Computed values

When GaMn2Nb in #225 is calculated with PBEsol+DMFT, the Sommerfeld coefficient γ is 62.80 mJ/(mol K²).
When ZnMnGeO4 in Pnma is calculated with r2SCAN+U, the heat capacity Cv at 50 K is 22.4 J/(mol K), the heat capacity Cv at 100 K is 61.6 J/(mol K), the heat capacity Cv at 200 K is 110.6 J/(mol K), the heat capacity Cv at 298 K is 135.8 J/(mol K), the heat capacity Cv at 600 K is 162.4 J/(mol K) and the heat capacity Cv at 1000 K is 170.1 J/(mol K).